When orthorhombic RbPu2O7 (space group Imma, no. 74) is calculated with r2SCAN, the E_hull is 118 meV/atom, the cohesive energy E_c is 5.12 eV per atom, the theoretical density is 6.71 g/cc and the DFT+SOC formation energy is -2.484 eV per atom.
We ran r2SCAN+U on monoclinic CsMnHP3O10 (space group C2, no. 5) and found that its E_hull is 0.0 meV/atom and its theoretical density is 3.13 g/cc.
When Tl2BaCr2O8 (space group R-3m) is calculated with r2SCAN, the E_hull is 0.0 meV/atom, the cohesive energy E_c is 4.79 eV per atom, the theoretical density is 6.08 g/cc and the DFT+SOC formation energy is -1.999 eV per atom.
When monoclinic LaTaON2 (space group P21/c, no. 14) is calculated with r2SCAN, the E_hull is 10 meV/atom, the cohesive energy E_c is 7.10 eV per atom, the theoretical density is 9.13 g/cc and the DFT+SOC formation energy is -2.238 eV per atom.
We ran r2SCAN on tetragonal SrB2C2 (space group I4/mcm, no. 140) and found that its E_hull is 0.0 meV/atom, its cohesive energy E_c is 6.26 eV per atom and its theoretical density is 3.73 g/cc.
We ran r2SCAN+U on monoclinic La2CoInO6 (space group P21/c, no. 14) and found that its E_hull is 28 meV/atom and its theoretical density is 7.27 g/cc.
When Cs2HgBr4 (space group P21/c) is calculated with r2SCAN+rVV10, the E_hull is 3 meV/atom, the cohesive energy E_c is 2.61 eV per atom, the theoretical density is 4.76 g/cc and the DFT+SOC formation energy is -1.436 eV per atom.
When AgBi3O6 (space group P21/c) is calculated with r2SCAN, the E_hull is 38 meV/atom, the cohesive energy E_c is 3.65 eV per atom, the theoretical density is 9.30 g/cc and the DFT+SOC formation energy is -0.841 eV per atom.
When rhombohedral Sr2LaBiO6 (space group R-3, no. 148) is calculated with r2SCAN, the E_hull is 20 meV/atom, the cohesive energy E_c is 5.26 eV per atom, the theoretical density is 6.36 g/cc and the DFT+SOC formation energy is -2.529 eV per atom.
We ran r2SCAN on orthorhombic RbNaPtP2 (space group Cmcm, no. 63) and found that its E_hull is 33 meV/atom, its cohesive energy E_c is 3.50 eV per atom, its theoretical density is 5.05 g/cc and its DFT+SOC formation energy is -0.634 eV per atom.
We ran r2SCAN+rVV10 on triclinic C11H9Cl2N3O (space group P-1, no. 2) and found that its E_hull is 337 meV/atom, its cohesive energy E_c is 4.93 eV per atom and its theoretical density is 1.70 g/cc.
We ran r2SCAN on orthorhombic RbSr2IrO5 (space group Immm, no. 71) and found that its E_hull is 13 meV/atom, its cohesive energy E_c is 4.89 eV per atom, its theoretical density is 6.38 g/cc and its DFT+SOC formation energy is -2.054 eV per atom.